Calculated properties

When tetragonal Hg2GeSe4 (I-42m) is calculated with PET-OMAD-S (machine-learned potential), the unit cell volume (14 atoms) is 387.3 Å³ and the volume per atom is 27.66 Å³.
We ran r2SCAN meta-GGA on monoclinic SnHg2Mg3Se6 (C2) and found that its unit cell volume is 548.7 Å³ and its number of formula units Z is 2.
When tetragonal PdSn2 (I4_1/acd) is calculated with r2SCAN meta-GGA, the unit cell volume is 1048 Å³, the number of atoms in the cell is 48 and the volume per atom is 21.83 Å³.
When SrSnO3 (Imma) is calculated with HSE06 hybrid DFT, the unit cell volume is 265.0 Å³, the number of formula units Z is 4 and the volume per atom is 13.25 Å³.